Computed values

At the r2SCAN meta-GGA level, LiSr2ReN4 [P21/m] shows a vibrational entropy (50 K) of 15.2 J/(mol K), a vibrational entropy (100 K) of 52.0 J/(mol K), a vibrational entropy (200 K) of 121.6 J/(mol K), a vibrational entropy (298 K) of 177.6 J/(mol K), a vibrational entropy (600 K) of 296.8 J/(mol K) and a vibrational entropy (1000 K) of 393.6 J/(mol K).